According to r2SCAN meta-GGA, ZrNi2Si2 (space group I4/mmm) (+2.4% biaxial strain in the (001) plane) has a lowest ω_opt(Γ) (< 0 if imaginary) of 153.8 cm^-1. At the PET-OMAD-S (machine-learned potential) level, Pd₃B₂ (space group No. 167) shows a lowest ω_opt(Γ) (< 0 if imaginary) of 82.55 cm^-1. At the PET-OMat-S+D3(BJ) (machine-learned potential) level, Al₃PAs₂ (space group No. 25) shows a lowest ω_opt(Γ) (< 0 if imaginary) of 67.50 cm^-1, a mean phonon thermal conductivity κ_ph at a temperature of 300 K of 38.65 W/(m K) and an average lattice thermal conductivity of the isotopically pure crystal at room temperature of 38.65 W/(m K). According to PET-OMat-S (machine-learned potential), VCaNO₂ (space group No. 140) has a lowest ω_opt(Γ) (< 0 if imaginary) of -572.8 cm^-1. According to SevenNet-l3i5 (machine-learned potential), RbKTl2Ag4Te4 (space group C2/m) has a lowest ω_opt(Γ) (< 0 if imaginary) of 18.79 cm^-1. At the r2SCAN meta-GGA level, ZnNiNa₂O₄ (space group No. 10) (uniaxially strained by -2.4% along [100]) shows a lowest ω_opt(Γ) (< 0 if imaginary) of 157.3 cm^-1. At the PET-MAD-S 1.6+D3(BJ) (machine-learned potential) level, HfSnO4 (space group Cmmm) (at 2.5 GPa) shows a lowest ω_opt(Γ) (< 0 if imaginary) of 107.1 cm^-1, a mean phonon thermal conductivity κ_ph at a temperature of 300 K of 33.73 W/(m K) and an average lattice thermal conductivity of the isotopically pure crystal at room temperature of 34.40 W/(m K). According to SevenNet-l3i5+D3(BJ) (machine-learned potential), Al₃B₃As₄Sb₂ (space group No. 156) (biaxial ε_∥ = +0.75%, (0001) plane) has a lowest ω_opt(Γ) (< 0 if imaginary) of 33.97 cm^-1. According to DFT (PBEsol), La4SnSe3 (space group I4/mmm) (+0.8% uniaxial strain along [100]) has a lowest ω_opt(Γ) (< 0 if imaginary) of 64.71 cm^-1. At the r2SCAN meta-GGA level, CaCsP (space group No. 129) (biaxial ε_∥ = -1%, (001) plane) shows a lowest ω_opt(Γ) (< 0 if imaginary) of 51.17 cm^-1, an average ε_∞ of 5.238, an orientationally averaged refractive index in the long-wavelength limit of 2.289 and a birefringence (n_e − n_o) of -0.038. At the MACE-MPA-0 (machine-learned potential) level, In₂Ir (space group No. 225) shows a lowest ω_opt(Γ) (< 0 if imaginary) of 126.4 cm^-1. According to PET-OMAD-S+D3(BJ) (machine-learned potential), SeOF₂ (seleninyl difluoride) (space group No. 29) (at p = 4 GPa) has a lowest ω_opt(Γ) (< 0 if imaginary) of 45.13 cm^-1. According to HSE06 hybrid DFT, LaAgCdSb2 (space group P3m1) has a lowest ω_opt(Γ) (< 0 if imaginary) of 45.36 cm^-1. According to DFT (PBEsol), ZnCN2 (space group I-42d) (-1.5% uniaxial strain along [110], other dimensions held) has a lowest ω_opt(Γ) (< 0 if imaginary) of 54.05 cm^-1, an average ε_∞ of 3.728 and an orientationally averaged refractive index in the long-wavelength limit of 1.931. At the PET-OMat-S (machine-learned potential) level, USeAs (space group P4/nmm) shows a lowest ω_opt(Γ) (< 0 if imaginary) of 61.70 cm^-1. At the HSE06 hybrid DFT level, half-Heusler PtTiGe (uniaxially strained by -1% along [001]) shows a lowest ω_opt(Γ) (< 0 if imaginary) of 204.3 cm^-1. At the DFT (PBEsol) level, InAl2As3 (space group Imm2) (-1% uniaxial strain along [001]) shows a lowest ω_opt(Γ) (< 0 if imaginary) of 64.97 cm^-1. According to PET-MAD-S 1.6 (machine-learned potential), RhCu2 (space group P-3m1) has a lowest ω_opt(Γ) (< 0 if imaginary) of 95.83 cm^-1. At the r2SCAN meta-GGA level, CoB (cobalt monoboride) (space group No. 187) (fixed RuB cell) shows a lowest ω_opt(Γ) (< 0 if imaginary) of 330.5 cm^-1. At the r2SCAN meta-GGA level, WSi₃C₄ (space group No. 38) (biaxial ε_∥ = -1.5%, (001) plane) shows a lowest ω_opt(Γ) (< 0 if imaginary) of 143.5 cm^-1. At the r2SCAN meta-GGA level, Ra2ZnSeO6 (space group Fm-3m) (on the lattice of Ra2ZnTeO6) (remark: doubtful: two programs disagree under PBEsol) shows a lowest ω_opt(Γ) (< 0 if imaginary) of -98.08 cm^-1. At the HSE06 hybrid DFT level, Cu3Bi (space group I4/mmm) shows a lowest ω_opt(Γ) (< 0 if imaginary) of 53.47 cm^-1. According to HSE06 hybrid DFT, Sc2TeS (space group R3m) has a lowest ω_opt(Γ) (< 0 if imaginary) of 144.7 cm^-1. According to DFT (PBEsol), NbScSr₂O₆ (space group No. 148) has a lowest ω_opt(Γ) (< 0 if imaginary) of -39.63 cm^-1. According to DFT (PBEsol), CaCu₂SiS₄ (space group No. 121) has a lowest ω_opt(Γ) (< 0 if imaginary) of 55.74 cm^-1, an average ε_∞ of 7.007 and an orientationally averaged refractive index in the long-wavelength limit of 2.647. At the HSE06 hybrid DFT level, Mo₄W₃Ta (space group No. 47) (biaxial ε_∥ = -1.5%, (100) plane) shows a lowest ω_opt(Γ) (< 0 if imaginary) of 105.0 cm^-1. According to MACE-MPA-0 (machine-learned potential), Y2ZnNiB2N2 (space group P-4m2) has a lowest ω_opt(Γ) (< 0 if imaginary) of 104.2 cm^-1. At the DFT (PBEsol) level, MnTi₇Ge₄ (space group No. 12) shows a lowest ω_opt(Γ) (< 0 if imaginary) of 48.37 cm^-1. At the HSE06 hybrid DFT level, Ir₂CaGe₂ (space group No. 139) shows a lowest ω_opt(Γ) (< 0 if imaginary) of 120.8 cm^-1. According to SevenNet-0 (machine-learned potential), Lu₄Ba₃O₉ (space group No. 155) has a lowest ω_opt(Γ) (< 0 if imaginary) of 33.29 cm^-1. According to r2SCAN meta-GGA, ordered Sn₀.₃Ge₀.₁Si₀.₆ (space group No. 160) ([0001]–[11-20] shear strain: +1.12%) has a lowest ω_opt(Γ) (< 0 if imaginary) of 43.08 cm^-1. At the PET-MAD-S 1.6+D3(BJ) (machine-learned potential) level, CsRbF2 (space group P4/mmm) shows a lowest ω_opt(Γ) (< 0 if imaginary) of 24.39 cm^-1.